Computed values

Q: What does r²SCAN give for Fe2NiRh (I4/mmm, No. 139)?
A: The total spin moment is 7.9 μB/formula unit.

Task: estimate the r²SCAN result for Bi(IO3)3 (P21/c).
Answer: magnetic moment 0.00 μB/formula unit